Computed values

Within DFT (r2SCAN), ZrNa₂Ge₂O₇ in P1̄ is found to have an electron effective mass m_n* (density of states) of 0.49 m_e, an effective density of states at the conduction band edge at room temperature of 8.6e+18 cm⁻³, an energy separation between the two lowest conduction bands of 0.99 eV, a m_h* of 5.3 m_e, a valence band DOS mass of 7.3 m_e and a VB effective density of states at room temperature of 4.9e+20 cm⁻³.

Pnma TiSi(001) on R-3m Sb(01-15), fit 2 was studied in r2SCAN+rVV10, where its interfacial work of separation equals 1.09 J/m^2, its shortest nearest-neighbour distance across the interface equals 2.66 angstrom and its contact potential difference V_CPD equals -0.191 eV.

Within optB88-vdW, SnHf₂C MAX phase is found to have a cell volume per atom of 17.5 Å³ per atom.

Within DFT (r2SCAN), Pt₂BaSi₂ in C2/m is found to have a D(E_F) of 0.28 per eV per atom.

Within r2SCAN shifted to the HSE06 gap, PaCrO₅ in C2 is found to have a computed energy difference ΔE (absorption onset minus band gap) of 0.25 eV, a direct absorption onset at α = 10 μm⁻¹ of 2.79 eV, a coefficient of direct absorption for 589 nm light of 0.00 per μm and a theoretical maximum power conversion efficiency of a 0.5 μm thick solar cell from direct absorption of 15.9 %.

Within MACE-MPA-0 (machine-learned potential), TiIr₄Ta₃ in P4/mmm is found to have a lowest optical phonon frequency at Γ (imaginary shown as negative) of 45.69 cm⁻¹.

Within DFT (r2SCAN), Al₅Ag₇Sr in Imm2 is found to have a single-crystal elastic constant C11 of 149 GPa, a single-crystal elastic constant C12 of 57.6 GPa, a single-crystal elastic constant C13 of 50.8 GPa, a single-crystal elastic constant C22 of 153 GPa, a single-crystal elastic constant C23 of 51.7 GPa and a single-crystal elastic constant C33 of 166 GPa.

Within r2SCAN with HSE06 band edges, a Mg dopant on a Ga site (MgGa) in ordered In₀.₅Ga₁.₅O₃ in P1̄ (2i site at (0.42, 0.69, 0.82), under the growth conditions most favorable for the defect) is found to have a formation energy at the VBM for charge state +1 of 1.79 eV, a formation energy at the VBM for charge state 0 of 1.80 eV and a formation energy at the VBM for charge state -1 of 3.10 eV.

Within r2SCAN+U, MnMgCaCl₆ in P4₂nm is found to have an EFG tensor eigenvalue V_zz for Ca of -0.78 ×10²¹ V/m², an electric field gradient asymmetry η at the calcium nucleus of 0.34, a size of the Ca NMR quadrupolar coupling C_Q of 0.765 MHz, a highest Ca NQR frequency of 0.162 MHz, an EFG tensor eigenvalue V_zz for Mg of 0.43 ×10²¹ V/m² and an electric field gradient asymmetry η at the magnesium nucleus of 0.65.

InPd₂SrGe in P4/nmm was studied in DFT (r2SCAN), where its formation energy equals -0.73 eV atom⁻¹.

TiMn₂S₆ in P3̄m1 was studied in r2SCAN+rVV10, where its crystal density equals 3.47 g/cc, its energy above the lowest-energy combination of other phases equals 1 meV per atom and its crystal binding energy relative to isolated atoms equals 4.40 eV atom⁻¹.

Hf₄C₃S in R3̄m was studied in DFT (r2SCAN), where its D(E_F) equals 0.25 per eV per atom.